Computed values

Formula, Space group, Theory, Highest thickness-shear piezoelectric coupling K² [%], "Maximum e_31,f of a clamped film [C/m2]", Maximum energy harvesting figure of merit [GPa]
Al2B2BaO7, R32, r²SCAN, 2.8, 0.42, 3.2
gamma-calcium sulfate, P6422, r²SCAN, 0.0, 0.03, 0.02
hexagonal molybdenum disilicide, -, r²SCAN, 0.1, 0.59, 0.7
AgInSnSe4, I-4, r2SCAN+rVV10 and r2SCAN, 2.0, 0.22, 0.45